Calculated properties

* Mn3Co [I4/mmm]: DFT-r2SCAN unit-cell volume (16 atoms) 207.4 Å³, volume per atom 12.96 Å³
* ordered K₀.₅Na₀.₅CuSe [P3̄m1]: MACE-MPA-0 (machine-learned potential) unit-cell volume (6 atoms) 139.6 Å³
* Pt₃Mg₂Cu [P3̄m1]: OFR2 unit-cell volume 89.41 Å³, number of formula units Z 1, volume per atom 14.90 Å³
* VIr₄Ge₃ [I4/mmm]: PET-OMat-S (machine-learned potential) unit-cell volume (Z = 2) 234.4 Å³
* Sr₄Mg₄Ga₃Sn [Pm]: DFT-r2SCAN unit-cell volume 334.1 Å³, number of atoms in the cell 12, volume per atom 27.84 Å³
* EuYbMg₄Bi₄ [C2/m]: SevenNet-0 (machine-learned potential) unit-cell volume 629.5 Å³, number of formula units Z 2
* sphalerite (zinc(II) sulfide): B3LYP unit-cell volume (8 atoms) 166.0 Å³
* lithium magnesium nitride [F4̄3m]: DFT (LDA) unit-cell volume 118.3 Å³, number of atoms in the cell 12
* NiAgSn₆ [R3̄]: DFT-PBEsol unit-cell volume (hexagonal axes, Z = 3) 564.7 Å³
* SrTiP₂O₈ [C2/m]: MACE-MPA-0 (machine-learned potential) unit-cell volume (24 atoms) 325.4 Å³
* In₃GaSb₄ [Amm2]: DFT-HSE06 unit-cell volume 565.1 Å³, number of formula units Z 2
* HfV2C2 [R-3m]: r²SCAN+SOC unit-cell volume (hexagonal axes, Z = 3) 173.5 Å³
* RbWCl6 [R-3m]: DFT-r2SCAN unit-cell volume (hexagonal axes) 679.8 Å³, number of atoms in the cell 24, volume per atom 28.32 Å³
* TiRu3B [Pm-3m]: MS1 unit-cell volume (Z = 1) 65.25 Å³
* CaGaSbS [R3m]: DFT-PBEsol unit-cell volume (hexagonal axes) 360.9 Å³, number of atoms in the cell 12
* La₂Ti₄Co₃Ir [Amm2]: PET-OMat-S (machine-learned potential) unit-cell volume (Z = 2) 370.5 Å³
* RbAs [Cmcm]: PET-OMat-S (machine-learned potential) unit-cell volume 285.7 Å³, number of atoms in the cell 8
* Cs2YAcS4 [P2/m]: DFT-PBEsol unit-cell volume (8 atoms) 247.2 Å³
* PdGaF7 [P21/c]: r²SCAN+rVV10 unit-cell volume (Z = 4) 418.3 Å³
* Cd3Zn2SeS3Te [Cm]: DFT-HSE06 unit-cell volume 507.9 Å³, number of formula units Z 2, volume per atom 25.39 Å³
* SrAg₂GaGe [Imm2]: PET-OMat-S (machine-learned potential) unit-cell volume (10 atoms) 225.5 Å³, volume per atom 22.55 Å³
* La₂NiIrZn₄ [Amm2]: DFT-r2SCAN unit-cell volume 306.7 Å³, number of formula units Z 2
* magnesium orthogermanate [R3̄]: rigid-ion Morse (force field) unit-cell volume (hexagonal axes, Z = 18) 1710 Å³
* Ni3S4 [Fd-3m]: rev-vdW-DF2 unit-cell volume 832.7 Å³, number of atoms in the cell 56, volume per atom 14.87 Å³
* Sr₂SiF₈ [C2/m]: DFT-r2SCAN unit-cell volume (Z = 2) 310.5 Å³
* SrHgSn [P6₃mc]: PET-MAD-S 1.6 (machine-learned potential) unit-cell volume 175.4 Å³, number of atoms in the cell 6
* GeTeS4 [C2]: r²SCAN+rVV10 unit-cell volume (12 atoms) 307.1 Å³, volume per atom 25.59 Å³
* Cd₅SnS₅Te [P3m1]: optB88-vdW unit-cell volume 283.1 Å³, number of formula units Z 1
* Zr₃S₂Se₄ [P3̄m1]: DFT (LDA) unit-cell volume (Z = 1) 206.3 Å³
* AgIrS2 [P-3m1]: HISS unit-cell volume (Z = 1) 70.05 Å³
* titanium oxydifluoride [C2/c]: DFT-PBEsol unit-cell volume 201.9 Å³, number of atoms in the cell 16
* Heusler Co₂MnGa: DFT-PBE unit-cell volume (16 atoms) 188.3 Å³, volume per atom 11.77 Å³